Calculated properties

Task: estimate the r2SCAN+rVV10 result for SiO2 (101) (P43212) on top of MgSe (100).
Answer: interfacial work of separation 1.41 J m⁻², closest atomic contact across the interface 1.85 Å and interface dipole 1.06 eV

Task: estimate the r2SCAN+rVV10 result for hexagonal GaN (0001)A on top of BP (111)B.
Answer: interfacial work of separation 4.57 J m⁻² and closest atomic contact across the interface 1.72 Å

Q: What does r2SCAN+rVV10 give for Ba4As2O (110) on top of Sr3GaN3 (10-11)?
A: The interfacial work of separation is 1.28 J m⁻², the closest atomic contact across the interface is 2.58 Å and the interface dipole is 0.29 eV.

Q: What does r2SCAN+rVV10 give for Zr2Ni (101) on top of SrZnO2 (101) (remark: this method failed a lab check: work of separation)?
A: The interfacial work of separation is 2.45 J m⁻².

Q: What does r2SCAN+rVV10 give for NbAs (101) on top of β-MoTe2 (001)?
A: The interfacial work of separation is 1.02 J m⁻², the closest atomic contact across the interface is 2.71 Å and the contact potential difference Φ(NbAs) − Φ(MoTe2) is -0.287 eV.

Task: estimate the r2SCAN+rVV10 result for the Ti-ended PbTiO3 (100) (tetragonal perovskite type)–Ru (0001) interface (remark: this method failed a lab check: a work of adhesion's change between two substrates).
Answer: interfacial work of separation 2.05 J m⁻², work of adhesion (capped at twice the metal surface energy) 2.05 J m⁻² and Young–Dupré contact angle 112 deg

Task: estimate the r2SCAN+rVV10 result for Pt3Te4 (0001) on top of V2AlC (0001).
Answer: interfacial work of separation 2.57 J m⁻², closest atomic contact across the interface 2.53 Å and contact potential difference Φ(Pt3Te4) − Φ(V2AlC) -0.170 eV

Q: What does r2SCAN+rVV10 give for the O-ended PtCoO2 (0001) (delafossite type)–TiAl (101) interface (remark: this method failed its lab check)?
A: The interfacial work of separation is 4.41 J m⁻², the work of adhesion (capped at twice the metal surface energy) is 4.09 J m⁻² and the Young–Dupré contact angle is 0 deg.

Q: What does r2SCAN+rVV10 give for GeSe (100) on top of Lu2SiO5 (11-1)?
A: The interfacial work of separation is 0.714 J m⁻², the closest atomic contact across the interface is 1.99 Å and the interface dipole is 1.39 eV.

Task: estimate the r2SCAN+rVV10 result for I4/mmm Ca4Sb2O(001) on Pnma TlF3(010).
Answer: interfacial work of separation 3.53 J m⁻² and closest atomic contact across the interface 2.08 Å

Task: estimate the r2SCAN+rVV10 result for BeTe (110) on top of AlInP2 (112) [zincblende (110)].
Answer: interfacial work of separation 1.57 J m⁻², minimum atom–atom separation across the interface 2.14 Å and interface dipole 0.01 eV

Q: What does r2SCAN+rVV10 give for Mo (100) on top of Ba2ZrO4 (001) (remark: this method failed a lab check: work of separation)?
A: The interfacial work of separation is 1.16 J m⁻².

Q: What does r2SCAN+rVV10 give for Pt (111) on top of HgCdO2 (100), lattice match 2 (remark: this method failed a lab check: work of separation)?
A: The interfacial work of separation is 1.56 J m⁻².

Q: What does r2SCAN+rVV10 give for the ZrSi (210) (FeB type)–Ag (001) interface?
A: The interfacial work of separation is 2.11 J m⁻², the work of adhesion (capped at twice the metal surface energy) is 2.11 J m⁻², the Young–Dupré contact angle is 51 deg and the vertical distance across the interface is 1.87 Å.

Q: What does r2SCAN+rVV10 give for GaSb (110) on top of AlInAs2 (112) [zincblende (110)], lattice match 2?
A: The interfacial work of separation is 1.47 J m⁻², the minimum atom–atom separation across the interface is 2.45 Å and the interface dipole is -0.03 eV.

Q: What does r2SCAN+rVV10 give for Au(111) on NiSi2(110) (fluorite structure)?
A: The interfacial work of separation is 2.33 J m⁻², the work of adhesion (capped at twice the metal surface energy) is 2.33 J m⁻², the Young–Dupré contact angle is 25 deg and the vertical distance across the interface is 2.11 Å.

Task: estimate the r2SCAN+rVV10 result for Pmn21 AgCu2PS4(110) on F-43m ScPdSb(100).
Answer: interfacial work of separation 0.827 J m⁻², closest atomic contact across the interface 2.44 Å and interface dipole 0.249 eV

Q: What does r2SCAN+rVV10 give for Mo (110) on top of LuS (100)?
A: The interfacial work of separation is 2.39 J m⁻², the closest atomic contact across the interface is 2.62 Å and the contact potential difference Φ(Mo) − Φ(LuS) is 2.23 eV.

Task: estimate the r2SCAN+rVV10 result for Pd (100) on top of orthorhombic BaTiO3 (100) (remark: this method failed a lab check: work of separation).
Answer: interfacial work of separation 1.90 J m⁻²

Q: What does r2SCAN+rVV10 give for CaF2 (110) on top of Bi2SiO5 (110)?
A: The interfacial work of separation is 1.09 J m⁻², the closest atomic contact across the interface is 2.24 Å and the interface dipole is -0.0373 eV.

Task: estimate the r2SCAN+rVV10 result for Im-3m W(110) on P-43m Cu3NbSe4(100) (remark: this method failed a lab check: work of separation).
Answer: interfacial work of separation 2.01 J m⁻²

Q: What does r2SCAN+rVV10 give for BaAg2 (112) on top of α-W (110)?
A: The interfacial work of separation is 2.33 J m⁻², the closest atomic contact across the interface is 2.72 Å and the contact potential difference Φ(BaAg2) − Φ(W) is -2.18 eV.

Task: estimate the r2SCAN+rVV10 result for Pm-3m AuZn(110) on Fm-3m TaN(100), fit 2.
Answer: interfacial work of separation 2.13 J m⁻², closest atomic contact across the interface 2.16 Å and contact potential difference Φ(AuZn) − Φ(TaN) 1.68 eV

Task: estimate the r2SCAN+rVV10 result for Pmmn TaNi3(010) on R-3m LaCuO2(11-20) (remark: this method failed a lab check: work of separation).
Answer: interfacial work of separation 2.27 J m⁻²